AgICl2 (C2/m, #12)
functional: r2SCAN+rVV10 shifted to the HSE06 gap
calculated energy difference ΔE (absorption onset minus band gap): 0.47 eV
direct optical absorption onset E_onset at 10 μm⁻¹: 2.94 eV
direct absorption coefficient at 589 nm: 0.85 per μm
theoretical maximum power conversion efficiency of a 0.5 μm thick solar cell from direct absorption: 19.4 %

ZnCaAsI (R-3m, #166)
functional: r2SCAN+rVV10 shifted to the HSE06 gap
calculated energy difference ΔE (absorption onset minus band gap): 0.72 eV
direct optical absorption onset E_onset at 10 μm⁻¹: 2.97 eV
direct absorption coefficient at 589 nm: 0.16 per μm
theoretical maximum power conversion efficiency of a 0.5 μm thick solar cell from direct absorption: 12.3 %

TiCrO4 (P2/c, #13)
functional: r2SCAN+U shifted to the HSE06 gap
calculated energy difference ΔE (absorption onset minus band gap): 0.15 eV
direct optical absorption onset E_onset at 10 μm⁻¹: 1.77 eV
direct absorption coefficient at 589 nm: 28 per μm
theoretical maximum power conversion efficiency of a 0.5 μm thick solar cell from direct absorption: 25.1 %

MgBiSe2I (C2/m, #12)
functional: r2SCAN shifted to the HSE06 gap with spin–orbit coupling
calculated energy difference ΔE (absorption onset minus band gap): 0.01 eV
direct optical absorption onset E_onset at 10 μm⁻¹: 2.16 eV
direct absorption coefficient at 589 nm: 9.2 per μm
theoretical maximum power conversion efficiency of a 0.5 μm thick solar cell from direct absorption: 26.9 %

MgCo4P8O28 (P1, #1)
functional: r2SCAN+U shifted to the HSE06 gap
calculated energy difference ΔE (absorption onset minus band gap): 0.08 eV
direct optical absorption onset E_onset at 10 μm⁻¹: 0.59 eV
direct absorption coefficient at 589 nm: 9.0 per μm
theoretical maximum power conversion efficiency of a 0.5 μm thick solar cell from direct absorption: 13.7 %

Sr11P10 (Immm, #71)
functional: r2SCAN+rVV10 shifted to the HSE06 gap
calculated energy difference ΔE (absorption onset minus band gap): 0.67 eV
direct optical absorption onset E_onset at 10 μm⁻¹: 2.07 eV
direct absorption coefficient at 589 nm: 12 per μm
theoretical maximum power conversion efficiency of a 0.5 μm thick solar cell from direct absorption: 13.7 %

C12H8Br2FeN4 (Pnnm, #58)
functional: r2SCAN+rVV10 shifted to the HSE06 gap
calculated energy difference ΔE (absorption onset minus band gap): 0.07 eV
direct optical absorption onset E_onset at 10 μm⁻¹: 2.70 eV
direct absorption coefficient at 589 nm: 0.00 per μm
theoretical maximum power conversion efficiency of a 0.5 μm thick solar cell from direct absorption: 9.7 %

Cu17Ca7O24 (Pm, #6)
functional: r2SCAN shifted to the HSE06 gap
calculated energy difference ΔE (absorption onset minus band gap): 0.04 eV
direct optical absorption onset E_onset at 10 μm⁻¹: 3.33 eV
direct absorption coefficient at 589 nm: 0.00 per μm
theoretical maximum power conversion efficiency of a 0.5 μm thick solar cell from direct absorption: 3.3 %

Sn3MnK2O8 (R3m, #160)
functional: r2SCAN+U shifted to the HSE06 gap
calculated energy difference ΔE (absorption onset minus band gap): 2.02 eV
direct optical absorption onset E_onset at 10 μm⁻¹: 5.08 eV
direct absorption coefficient at 589 nm: 0.00 per μm
theoretical maximum power conversion efficiency of a 0.5 μm thick solar cell from direct absorption: 3.1 %

Na2USnTe4 (P2/m)
functional: r2SCAN+rVV10 shifted to the HSE06 gap
calculated energy difference ΔE (absorption onset minus band gap): 0.52 eV
direct optical absorption onset E_onset at 10 μm⁻¹: 2.13 eV
direct absorption coefficient at 589 nm: 9.3 per μm
theoretical maximum power conversion efficiency of a 0.5 μm thick solar cell from direct absorption: 18.4 %

VLi2NaSe4 (I-42m, #121)
functional: r2SCAN+rVV10 shifted to the HSE06 gap
calculated energy difference ΔE (absorption onset minus band gap): 0.28 eV
direct optical absorption onset E_onset at 10 μm⁻¹: 2.27 eV
direct absorption coefficient at 589 nm: 0.00 per μm
theoretical maximum power conversion efficiency of a 0.5 μm thick solar cell from direct absorption: 16.1 %

ZrSrN2 (R-3m, #166)
functional: r2SCAN shifted to the HSE06 gap
calculated energy difference ΔE (absorption onset minus band gap): 0.56 eV
direct optical absorption onset E_onset at 10 μm⁻¹: 1.92 eV
direct absorption coefficient at 589 nm: 15 per μm
theoretical maximum power conversion efficiency of a 0.5 μm thick solar cell from direct absorption: 16.9 %

TiCrCa2O6 (P21/c, #14)
functional: r2SCAN+U shifted to the HSE06 gap
calculated energy difference ΔE (absorption onset minus band gap): 0.26 eV
direct optical absorption onset E_onset at 10 μm⁻¹: 2.48 eV
direct absorption coefficient at 589 nm: 0.00 per μm
theoretical maximum power conversion efficiency of a 0.5 μm thick solar cell from direct absorption: 12.8 %

Sn2Sb2Se5 (P-3m1)
functional: r2SCAN+rVV10 shifted to the HSE06 gap
calculated energy difference ΔE (absorption onset minus band gap): 0.22 eV
direct optical absorption onset E_onset at 10 μm⁻¹: 0.97 eV
direct absorption coefficient at 589 nm: 71 per μm
theoretical maximum power conversion efficiency of a 0.5 μm thick solar cell from direct absorption: 8.2 %

Zn2Mg2CsP3 (P-4m2, #115)
functional: r2SCAN shifted to the HSE06 gap
calculated energy difference ΔE (absorption onset minus band gap): 0.55 eV
direct optical absorption onset E_onset at 10 μm⁻¹: 3.17 eV
direct absorption coefficient at 589 nm: 0.26 per μm
theoretical maximum power conversion efficiency of a 0.5 μm thick solar cell from direct absorption: 12.4 %

InBi3S6 (Cmc21, #36)
functional: r2SCAN shifted to the HSE06 gap with spin–orbit coupling
calculated energy difference ΔE (absorption onset minus band gap): 0.06 eV
direct optical absorption onset E_onset at 10 μm⁻¹: 1.90 eV
direct absorption coefficient at 589 nm: 20 per μm
theoretical maximum power conversion efficiency of a 0.5 μm thick solar cell from direct absorption: 28.8 %